Simulation summary

Q: What does hybrid DFT (HSE06) give for orthorhombic MoNb₂TaC₄ (Pmmm)?
A: The average DOS within approximately ±0.2 eV of the Fermi level is 0.337 states/eV per atom.

Task: estimate the DFT (r2SCAN) result for CsIn3O5 (Pnma).
Answer: vibrational Helmholtz free energy at 50 K 52 meV per atom, vibrational Helmholtz free energy at 100 K 49 meV per atom, vibrational Helmholtz free energy at 200 K 35 meV per atom, vibrational Helmholtz free energy at 298 K 13 meV per atom, vibrational Helmholtz free energy at 600 K -95 meV per atom and vibrational Helmholtz free energy at 1000 K -294 meV per atom

Q: What does DFT (r2SCAN) give for tetragonal Pt₅Zn (P4/mmm)?
A: The average volume per atom is 14.9 A^3/atom.

Task: estimate the DFT (r2SCAN) result for hexagonal KLiSO₄ (P6₃).
Answer: vibrational Helmholtz free energy at 50 K 84 meV per atom, vibrational Helmholtz free energy at 100 K 82 meV per atom, vibrational Helmholtz free energy at 200 K 70 meV per atom, vibrational Helmholtz free energy at 298 K 51 meV per atom, vibrational Helmholtz free energy at 600 K -38 meV per atom and vibrational Helmholtz free energy at 1000 K -208 meV per atom

Q: What does hybrid DFT (HSE06) give for Li3MnPu2S6 (C2/m)?
A: The calculated direct band gap is 0.17 eV.

Task: estimate the DFT (r2SCAN) result for monoclinic HgWO₄ (110) (C2/c) (a half-occupied layer of Hg termination above O).
Answer: calculated electronic band gap of the surface 2.59 eV

Task: estimate the DFT (r2SCAN) result for tetragonal Ni₁₄GaSi (P4/mmm).
Answer: magnetization 0.55 T and spin polarisation at the Fermi level -75 %

Q: What does DFT (r2SCAN) give for tetragonal SrCu₉Al₄ (213) (I4/mcm)?
A: The surface energy σ is 1.54 J/m2.

Task: estimate the r²SCAN+U result for rhombohedral NiHfF₆ (R3̄).
Answer: net spin moment 0.00 μ_B/atom

Task: estimate the r²SCAN+U shifted to the HSE06 gap result for trigonal Ba₃CoSn₂O₉ (P3̄m1).
Answer: calculated offset of the absorption onset above the band gap 0.15 eV, absorption threshold for vertical transitions at α = 10 μm⁻¹ 1.85 eV, direct-transition absorption coefficient α(589 nm) 25 per μm and theoretical maximum power conversion efficiency of a 0.5 μm thick solar cell from direct absorption 26.1 %

Task: estimate the DFT (r2SCAN) result for IrTa(PO4)3 (P1).
Answer: shear modulus G 43.4 GPa, modulus of elasticity 106 GPa, Poisson ratio (ν) 0.22, crystal density 4.80 g/cm3, hydrostatic bulk modulus 64.0 GPa and universal anisotropy index (5G_V/GR + KV/KR − 6) 0.77

Task: estimate the hybrid DFT (HSE06) result for Sn on Hf's site next to interstitial Li in monoclinic HfO2 (P21/c) (remark: some electrons of Li_i(-1) may be the host's own).
Answer: pairing energy (n-type limit, EF = Ec, positive if bound) 0.20 eV